DFT results

According to TPSS, Sr2BiSbO4BrCl (space group Pm, monoclinic) (P = 8 GPa) has a computed minimum vertical band gap of 3.722 eV.
According to BEEF-vdW, Rb2GeSb2 (space group Ibam, orthorhombic) has a computed minimum vertical band gap of 0.474 eV.
According to r2SCANh, LiBeSb (space group P63mc, hexagonal) has a computed minimum vertical band gap of 1.854 eV.
According to DFT-LDA, BaAsTe2F (space group C2/m) (on the lattice of BaSbTe2F) (remark: doubtful: the gap is so narrow that the bands may be crossed or inverted) has a computed minimum vertical band gap of 0.240 eV.
At the HSE06+D3 level, InNbF8 (space group Amm2) shows a computed minimum vertical band gap of 6.328 eV and a 50th-percentile optical transition energy of 12.72 eV.
At the DD-PBE0 level, wurtzite-kesterite Ag2ZnSiS4 shows a computed minimum vertical band gap of 3.163 eV. Experimentally, it has an optical gap of 3.28 eV.
According to SCAN, In2SSe2 (space group P-3m1) has a computed minimum vertical band gap of 1.004 eV.
According to evGW0@r2SCAN, magnesium metavanadate (MgV2O6) (space group C2/m, monoclinic) (remark: doubtful: a label or description may not fit the structure that was computed) has a computed minimum vertical band gap of 5.596 eV.
According to DFT (PBEsol), Zn2STe (space group I-42d) has a computed minimum vertical band gap of 1.466 eV.
At the MN12-SX level, Cs2KOBr (space group P4/mmm, tetragonal) (with the lattice vectors of Cs2KOI) (remark: doubtful: the run may have ended in a false, metastable or unconverged electronic or spin state) shows a computed minimum vertical band gap of 0.730 eV.
At the HSEsol level, TiSiC2 (space group P-4m2, tetragonal) (-1% uniaxial strain parallel to [110]) shows a computed minimum vertical band gap of 1.527 eV.
At the HISS level, Cu2CdSiSeTe3 (space group Cm, monoclinic) (-1% uniaxial strain parallel to [100]) shows a computed minimum vertical band gap of 1.729 eV, a ΔE vs. the undeformed cell of 0.582 meV per atom and a uniaxial stress (tension positive) of -0.699 GPa.
At the HSE06 hybrid DFT level, Rb2CaSnTe4 (space group I-42m, tetragonal) shows a computed minimum vertical band gap of 2.104 eV.
At the r2SCANh level, Zn4Pb2Se4TeS (space group Cm, monoclinic) shows a computed minimum vertical band gap of 2.242 eV.
According to DFT-LDA, PbB2F8 (space group P-3m1) has a computed minimum vertical band gap of 5.631 eV.
According to DSH, Ba4MgS5 (space group R-3m, rhombohedral) has a computed minimum vertical band gap of 4.055 eV.